{"compound": "ScZr2Sb", "space_group": "Cmcm", "method": "r²SCAN+rVV10", "elongation of the equilibrium crystal shape": 1.01, "degree of flatness of the equilibrium particle shape": 1.359, "Wulff area fraction of the main facet family [%]": 40, "average surface energy of the equilibrium crystal shape [J/m^2]": 1.43, "formation energy of a 5-nanometer particle [eV/atom]": -0.370, "sphericity of the equilibrium crystal shape": 0.91}
{"compound": "monoclinic MnPdSb4", "space_group": "P2/m", "method": "r2SCAN", "elongation of the equilibrium crystal shape": 1.16, "degree of flatness of the equilibrium particle shape": 1.12, "Wulff area fraction of the main facet family [%]": 44, "average surface energy of the equilibrium crystal shape [J/m^2]": 0.68, "formation energy of a 5-nanometer particle [eV/atom]": -0.088, "sphericity of the equilibrium crystal shape": 0.91}
{"compound": "orthorhombic Zr3AlN", "space_group": "Cmcm", "method": "r2SCAN", "elongation of the equilibrium crystal shape": 1.01, "degree of flatness of the equilibrium particle shape": 1.05, "Wulff area fraction of the main facet family [%]": 28.8, "average surface energy of the equilibrium crystal shape [J/m^2]": 1.98, "formation energy of a 5-nanometer particle [eV/atom]": -0.822, "sphericity of the equilibrium crystal shape": 0.95}
{"compound": "A15 Mo3Sn", "method": "r²SCAN+rVV10", "elongation of the equilibrium crystal shape": 1, "degree of flatness of the equilibrium particle shape": 1, "Wulff area fraction of the main facet family [%]": 45, "average surface energy of the equilibrium crystal shape [J/m^2]": 2.585, "formation energy of a 5-nanometer particle [eV/atom]": 0.354, "sphericity of the equilibrium crystal shape": 0.97}
{"compound": "BiCo2O6", "space_group": "P-31m", "method": "r2SCAN", "elongation of the equilibrium crystal shape": 1, "degree of flatness of the equilibrium particle shape": 1.52, "average surface energy of the equilibrium crystal shape [J/m^2]": 0.87, "formation energy of a 5-nanometer particle [eV/atom]": -1.023, "sphericity of the equilibrium crystal shape": 0.91, "A({0001})/A_total from the Wulff construction [%]": 18.1}